Computed values

We ran r2SCAN+SOC on hole transport in DySI (space group Pmmn) and found that its highest power factor over relaxation time (300 K) is 12 ×10¹⁰ W/(m K² s), its highest power factor over relaxation time (600 K) is 23 ×10¹⁰ W/(m K² s) and its highest power factor over relaxation time (900 K) is 31 ×10¹⁰ W/(m K² s).